formula  space group  case  functional  remark  electron effective mass m* [mₑ]
monoclinic Sr2BiSbO4BrCl  Pm  at 4 gigapascals  WC  -  0.73
monoclinic AlTeBr  C2/m  -  r²SCAN+rVV10  -  0.36
tetragonal BaPbO3  -  -  r2SCAN  -  0.36
orthorhombic LuBr2I  Cmcm  -  OFR2  -  0.72
trigonal KLiCdSe2  P3m1  -  r²SCAN+rVV10  -  0.20
rhombohedral RbBa3BiO6  R-3c  -  r2SCAN  -  0.56
Bi2InSbTe6  Cm  -  HSE06+D3(BJ)  -  0.23
rhombohedral BaRa2Sc3Si3H3  R3  -  PBEsol  doubtful: it relaxed to a cell whose proportions differ from the given one's by over 8%  0.44
tetragonal AgAlGeS4  I-4  [001] axis strained uniaxially by +1%  HSE06  doubtful  0.82
Ca4Zr3O10  I4/mmm  -  r2SCAN  -  0.55
Ga3BP4  I-42m  -  GLLB-SC  -  0.32
triclinic C22H8F14N2O4  P-1  -  r²SCAN+rVV10  -  3.70